Calculated properties

r2SCAN+SOC predicts that MoO3 (space group Cmcm) has a spin-orbit-induced spin splitting in the valence band of 0.00 meV, a linear-in-k valence-band spin-splitting parameter of 0.00 eV Å, a spin splitting of the conduction band of 0.00 meV and a linear spin-splitting coefficient of the conduction band of 0.00 eV Å.

r2SCAN+U and HSE06 gives Mg3MnO2(BO3)2 (space group C2/m) a highest LO frequency of the IR-active modes of 1519 1/cm.

DFT-r2SCAN predicts that RhAu₂Zn₅ (space group I4/mmm) has an imaginary dielectric function ε2 (interband only) at 3 eV of 12 and an imaginary dielectric function ε2 (interband only) at 5 eV of 7.4.

DFT-r2SCAN predicts that the 119Sn Mössbauer spectrum of CaAu6Sn2 (space group P4/mmm) has a δIS (Sn, rel. to CaSnO₃ or SnO₂) of 1.70 mm/s, a nuclear quadrupole splitting of Sn of -0.47 mm/s, a principal component of the electric field gradient at the tin site of 5.65 ×10²¹ V/m² and an asymmetry parameter of the electric field gradient at Sn of 0.00.

r2SCAN+rVV10 predicts that Cmcm ZrSi2(010) on I41/amd In2S3(001) has a minimum interfacial distance of 2.75 Å.

DFT-r2SCAN gives NpSbS (space group P4/nmm) a theoretical band gap in the presence of spin-orbit coupling of 0.00 eV.

SevenNet-0 (machine-learned potential) gives the (001) surface of NiVO4 (space group C2/m) (12.0 Å film) an E_surf of 0.4 J/m^2.

DFT-HSE06 gives CaHgO2 (space group R-3m) (+4.5% uniaxial strain along [11-20]) a theoretical lowest direct bandgap of 4.276 eV, an elastic strain energy of 7.621 meV atom⁻¹ and an axial stress under uniaxial loading (tensile positive) of 3.208 GPa.

DFT-r2SCAN predicts that the (001) Sc₅S₂ surface (space group C2/c) (12.4 Å slab) has an E_surf of 1.3 J/m^2.

DFT-r2SCAN gives Pa₂OF₈ (space group C2/m) a hole mass parallel to the c-axis of 1.8 m_0, a hole effective mass along the a axis of 20 m_0 and a mh* (∥ b) of 37 m_0.

HSE06+D3 predicts that TaOI₂Br (space group C2/m) has a theoretical E_gap of 2.0 eV.

r2SCAN+rVV10 predicts that MgAl₂Se₄(0001) (R3̄m)/SrY₂O₄(001) (Pnma) has a separation work of 0.35 J/m^2, a minimum interfacial distance of 3.09 Å and an interface dipole of 0.04 eV.

r2SCAN+rVV10 predicts that C₆H₁₃CdNO₉ (space group P2₁) has an effective hole mass for density of states calculations of 7.0 m_0, an effective valence band density of states (300 K) of 4.7e+20 per cm³ and a splitting of the top two valence bands of 0.11 eV.

DFT-r2SCAN predicts that Na₂SrN₆ (space group Immm) (remark: the magnetic order is undecided) has a maximum magnetic moment on an individual atom of 0.12 Bohr magnetons, a magnetization of 0.07 T and an absolute DOS spin polarization at EF of 11 %.

AM05 predicts that Ca₃In₂O₆ (space group I4/mmm) has a directional harmonic mean hole mass ⟨1/mh*⟩⁻¹ of 0.904 m_0.

DFT-r2SCAN gives a neutral V_Ge center in calcium metagermanate perovskite (space group Pnma) (Ge-rich) a total magnetic moment change ΔM of 0.0 Bohr magnetons.

r2SCAN+rVV10 predicts that NaPa₂Cl₁₁ (space group Ibam) has an average partial charge on sodium by Bader partitioning of 0.91 e, an average partial charge on protactinium by Bader partitioning of 2.66 e and an average partial charge on chlorine by Bader partitioning of -0.57 e.

r2SCAN+rVV10 gives a-Se₀.₇₁Sb₀.₁₅Si₀.₁₄ (remark: a learned potential made the glass; this method failed its lab check; its conductivities tend to be low) an Allen–Feldman κ at 100 K of 0.119 W/(m K), an Allen–Feldman κ at 150 K of 0.125 W/(m K), an Allen–Feldman κ at 200 K of 0.128 W/(m K), an Allen–Feldman κ at 250 K of 0.130 W/(m K), an Allen–Feldman κ at 400 K of 0.131 W/(m K) and an Allen–Feldman κ at 500 K of 0.132 W/(m K).

DFT-r2SCAN predicts that Sr₂Zr₇O₁₆ (space group R3̄) has a Sr-projected mean phonon frequency of 148 1/cm, a Zr-projected mean phonon frequency of 225 1/cm and an O-projected mean phonon frequency of 431 1/cm.

PBEsol+SOC predicts that MnS2 (space group R-3m) (+3.6% biaxial strain in the (0001) plane) has a net spin moment of 1.0 Bohr magnetons per atom.

DFT-r2SCAN predicts that KAu₄In₆ (space group P6̄m2) has an imaginary dielectric function ε2 (interband only) at 0.5 eV of 133, an imaginary dielectric function ε2 (interband only) at 0.75 eV of 108, an imaginary dielectric function ε2 (interband only) at 1 eV of 72, an imaginary dielectric function ε2 (interband only) at 1.25 eV of 40, an imaginary dielectric function ε2 (interband only) at 1.5 eV of 23 and an imaginary dielectric function ε2 (interband only) at 2 eV of 17.

Boltzmann equation in r2SCAN+rVV10 gives Cd₅Se₄S (space group P3m1) a ratio of maximum to minimum directional lattice thermal conductivity at 300 K from the Boltzmann transport equation with the r2SCAN functional of 1.25, a lattice contribution to the thermal conductivity along the least conducting axis at 300 K, calculated by solving the BTE with the r²SCAN functional of 3.84 W/(m K), a mean fractional phonon linewidth ⟨Γ/ω⟩ at T = 300 K from vdW-corrected r²SCAN of 2.4 % and a directionally averaged lattice thermal conductivity κL at 300 K from the r2SCAN phonon BTE of 4.47 W/(m K).

DFT-r2SCAN predicts that Fe₃Ni₂ (space group P4/mmm) has a DOS at the Fermi level of 0.67 per eV per atom.

r2SCAN+rVV10 gives Cs3NaU3S8 (space group R-3m) a magnitude of the spin contribution to the uranium magnetic moment in the presence of SOC of 1.78 Bohr magnetons and a net spin moment with SOC of 5.66 μB per formula unit.